At the DFT (r2SCAN) level, Ru7B3 (P63mc) shows a shear modulus of 116 GPa, an E of 310 GPa, a Poisson's ratio σ of 0.34, a density of 10.8 g/cm3, a bulk modulus of 313 GPa and a universal anisotropy index (5G_V/GR + KV/KR − 6) of 0.07. In experiments on it, the density is 10.789 g/cm³ (X-ray). At the DFT (r2SCAN) level, CuNiIO6 (P42nm) shows a Fermi-level DOS including spin-orbit effects of 0.04 per eV per atom. According to DFT (r2SCAN), the (0001) surface of B6AsN4 (P-3) has a work function of 4.51 eV. At the DFT (r2SCAN) level, Cu3Sn(PO4)4 (Pm) shows a me* along b of 0.47 mₑ. At the r2SCAN with HSE06 band edges level, a Ge vacancy defect in ordered Sn0.875Ge0.125O2 (Immm) (in the growth that favours it most) shows a formation energy E_f of the defect with charge +4 for a Fermi level at the top of the valence band of 6.05 eV, a formation energy E_f of the defect with charge +3 for a Fermi level at the top of the valence band of 6.22 eV, a formation energy E_f of the defect with charge +1 for a Fermi level at the top of the valence band of 7.42 eV, a formation energy E_f of the defect with charge 0 for a Fermi level at the top of the valence band of 8.67 eV, a formation energy E_f of the defect with charge -1 for a Fermi level at the top of the valence band of 10.77 eV and a formation energy E_f of the defect with charge -3 for a Fermi level at the top of the valence band of 14.54 eV. At the r2SCAN+U level, Fe2V3Sb(PO4)6 (P1) shows a magnitude of the spin contribution to the iron magnetic moment in the presence of SOC of 3.50 μ_B, a magnitude of the spin contribution to the vanadium magnetic moment in the presence of SOC of 1.51 μ_B and a total spin magnetic moment with spin-orbit coupling of 2.00 μB per formula unit. At the r2SCAN+rVV10 level, NbTcS4 (Pm) shows an enthalpy of formation of -1.05 eV/atom. According to DFT (r2SCAN), paracelsian-type SrGa2Si2O8 has a number of electrons in occupied 2p states per O atom of 5.1 and a centre of gravity of the occupied O 2p states with respect to the top of the valence band of -2.18 eV. At the SevenNet-l3i5 (machine-learned potential) level, MgSc2SnO6 (R3) shows an elastic constant C44 of 74.39 GPa, an isotropic Poisson ratio (VRH) of 0.296, a vL (polycrystal) of 7.414 km s⁻¹, a polycrystalline transverse sound velocity of 3.993 km s⁻¹ and an elastic Debye temperature θD of 582.2 K. At the DFT (r2SCAN) level, Zr(AsO4)F (C2/m) shows a highest polar LO phonon frequency of 1046 cm⁻¹. According to DFT (r2SCAN), Ir2CuB (Cmcm) has an EFG Vzz (Cu) of -0.74 ×10²¹ V/m², a ηQ(Cu) of 0.63, a magnitude of the Cu quadrupole coupling constant of 3.93 MHz and a highest ν_NQR(Cu) of 2.09 MHz. According to DFT (r2SCAN), the 193Ir Mössbauer resonance in Ni8Ir2Ga (C2/m) has an isomer shift (IS) at the Ir site relative to Ir metal of 0.82 mm/s. According to DFT-PBEsol, the (0 0 1) face of HfZn2Al (P4/mmm) has a surface energy of 1.86 J/m2. According to DFT (r2SCAN), Bi12In3WO28 (P1) (remark: the magnetic order is undecided) has a largest site-resolved magnetic moment of 0.26 μ_B, a saturation magnetisation μ_0M_s of 0.02 T and an energy of the lowest non-ferromagnetic order relative to the ferromagnetic state of 0.0 meV per magnetic atom. At the r2SCAN+rVV10 level, ordered Ba0.2Sr0.8Te (I4/mmm) (at 600 K) shows a frequency below which phonons contribute 50% of κL in 100 nm grains of 59 cm⁻¹ and a frequency below which phonons contribute 90% of κL in 100 nm grains of 88 cm⁻¹. At the DFT (r2SCAN) level, Zr4PdZn3 (P4/mmm) shows a ħω_p of 2.80 eV, a Fermi velocity vF (rms) of 3.37 ×10⁵ m/s, a figure of merit ρ0λ of 23.1 ×10⁻¹⁶ Ω m², a smallest principal plasma frequency of 2.02 eV, a maximum plasma frequency of 3.12 eV and a ρ × λ (best axis) of 19.1 ×10⁻¹⁶ Ω m². At the DFT (r2SCAN) level, the (10-1) surface of GdP5 (P21/m) (ending in 2 P over GdP2) shows a surface energy of 0.91 J/m2. According to DFT (r2SCAN), Ba2B12H12 (Fm-3) has a V/N of 11.0 Å³ per atom. At the DFT (r2SCAN) level, Ba3SnO5 (I4/mcm) shows an E above hull of 111 meV/atom, an atomization energy per atom of 5.15 eV/atom, a density of 6.10 g/cm3 and an E_form (SOC) of -2.532 eV/atom. According to r2SCAN+SOC, p-type conduction in NbO(PO4) (Pna21) has a thermopower at 300 K for a doping level of 1e+18 cm⁻³ of 700 μV K⁻¹, a thermopower at 300 K for a doping level of 1e+19 cm⁻³ of 502 μV K⁻¹, a thermopower at 300 K for a doping level of 1e+20 cm⁻³ of 305 μV K⁻¹ and a thermopower at 300 K for a doping level of 1e+21 cm⁻³ of 115 μV K⁻¹. According to PBEsol+SOC, high-temperature LaIr2Si2 has an intraband plasma frequency Ωp of 3.7 eV, an rms electron speed at EF of 0.43 ×10⁶ m/s, an electronic density of states N(EF) for both spin directions of 0.48 per eV per atom, an electron-phonon coupling parameter λep of 0.50, a λtr of 0.51 and a phonon energy at which the cumulative transport electron-phonon coupling reaches half its total of 13 meV. According to r2SCAN+U, La3VO6 (Cmc21) (at 300 K) has a κ_lat of 2.7 W/mK, an isotopically pure lattice thermal conductivity of 2.7 W/mK, a κL at 100 nm grain size of 2.0 W/mK, a lattice thermal diffusivity (D_lat) of 1.2 mm²/s, a volumetric specific heat at constant volume of 2.18 MJ/(m³ K) and a Cv-weighted anharmonic phonon linewidth as % of frequency of 2.9. At the derived from AMSET without the carriers' screening of phonons (r2SCAN's bands fitted to HSE06's, with spin-orbit coupling), and from the phonons' Boltzmann equation (r2SCAN+rVV10) level, ordered Mg0.25Hg0.25Cd0.5Se (I-42m) shows a ZT_max (p-type, T = 600 K, κph scaled from 300 K) of 0.54. At the DFT (r2SCAN) level, Mg2FePt9 (P4/mmm) shows a number of electrons in occupied 3d states per Fe atom of 6.4, a mean energy of the filled iron 3d states measured from the Fermi level of -4.10 eV, a number of electrons in occupied 5d states per Pt atom of 9.0 and a mean energy of the filled platinum 5d states measured from the Fermi level of -3.45 eV. At the r2SCAN+rVV10 level, LuAgTe2 (P-3m1) shows an energy separation between the two highest valence bands of 0.00 eV. According to DFT (r2SCAN), BaCoGa2 (Cmcm) has a ρλ product along the least favorable axis of 50.1 ×10⁻¹⁶ Ω m². According to DFT (r2SCAN), Ca2Pt7AlAs3 (I-4m2) has a nearest-neighbour Pt–As distance of 2.38 Å, a nearest-neighbour Pt–Al distance of 2.75 Å, a shortest Pt–Pt distance of 2.75 Å and a nearest-neighbour Ca–Pt distance of 3.07 Å. According to hybrid DFT (HSE06), a SiGe(110)/InGaP2(100) [zincblende (110)] junction (remark: not checked against measurements) has a valence band offset Ev(SiGe) − Ev(InGaP2) of 0.59 eV and a conduction band offset Ec(SiGe) − Ec(InGaP2) of -0.18 eV. According to HSE06+BSE, ordered BCl1.5I1.5 (P-6) has an EB of the lowest-lying direct exciton of 2.483 eV and a photon energy of the first optically allowed exciton resonance of 2.652 eV. According to DFT-PBEsol, HfNb2Pt (P42/mmc) (on the lattice of TiNb2Pt) has an ab-plane electron-phonon resistivity at 300 K of 45.85 μΩ-cm, a c-axis resistivity due to electron-phonon scattering at 300 K of 21.05 μΩ-cm, an electron-phonon coupling constant λ of 0.379 and an electron MFP at 300 K of 5.137 nm. At the DFT (r2SCAN) level, Sc2HfCo (Cmcm) shows a ρλ product along the least favorable axis of 84.6 ×10⁻¹⁶ Ω m². At the DFT (r2SCAN) level, Ca2Cu4SnSb3 (P-4m2) shows an interband imaginary permittivity ε″ at 3 eV of 20 and an interband imaginary permittivity ε″ at 5 eV of 6.4.